Computed values

| Compound | Space group | Method | Result |
|---|---|---|---|
| Rh2ZnAl | Fm-3m | PBEsol | conventional cell volume 209.5 Å³; number of atoms in the cell 16; volume per atom 13.10 Å³ |
| NaLaScNbO6 | #146 | PBEsol | cell volume (hexagonal axes) 401.2 Å³; number of formula units Z 3 |
| KAu2SbP2 | C2/c | r2SCAN+rVV10 | unit cell volume (Z = 4) 570.7 Å³; volume per atom 23.78 Å³ |
| Ti6OsTe2 | #189 | r2SCAN+rVV10 | unit-cell volume 160.1 Å³; number of formula units Z 1 |
| niobia | #14 | r2SCAN | cell volume V (28 atoms) 367.9 Å³ |
| BaLa2PtO5 | #127 | PBE | unit cell volume (Z = 2) 288.4 Å³ |
| rubidium lead trichloride | #167 | PBEsol | cell volume V (hexagonal axes, 30 atoms) 1001 Å³ |
| Li3CuFe2O6 | #12 | r2SCAN+U | unit cell volume (24 atoms) 215.0 Å³ |